Calculated properties

crystal; space group; case; functional; remark; result
MgInAlF6; P312; -; r²SCAN; -; "Frohlich binding (hole) 298 meV; Frohlich binding (electron) 231 meV"
ordered MgTe0.75Se0.25; #115; -; r²SCAN+rVV10; -; "percent change of axes for 1 percent of volume (a) 0.31; percent change of axes for 1 percent of volume (c) 0.38"
Bi2 Pd8 Se1; #71; -; r²SCAN; -; "interband ε2 (0.5 eV) 66; interband ε2 (0.75 eV) 44; interband ε2 (1 eV) 36; interband ε2 (1.25 eV) 29; interband ε2 (1.5 eV) 24; interband ε2 (2 eV) 18"
K3 Pu1 Se6 Y2; #12; -; r²SCAN+rVV10; -; magnetisation 0.17 T
a-Si25As5Se70; -; -; r²SCAN; a learned potential made the glass; static dielectric constant 6.07
Al2 Ir1 V3; #191; (10-10) surface plane; PBEsol; -; surface energy 2.56 J/m²
CuInS2(110) with a Ga2AsP(112) [zincblende (110)] overlayer, lattice match 2; -; -; r²SCAN+rVV10; -; "work of separation 1.55 J/m²; shortest distance across 2.24 Å; interface dipole -0.07 eV"
La4 N1 Sb1 Se2; #63; -; r²SCAN+rVV10; -; "unscreened plasma energy of free electrons 2.09 eV; least unscreened plasma energy over polarisations 1.41 eV; lowest plasmon 11.71 eV; sunlight absorbed by an opaque piece 66 %; daylight through a 10 nm film 55 %; width of hyperbolic range 0.00 eV"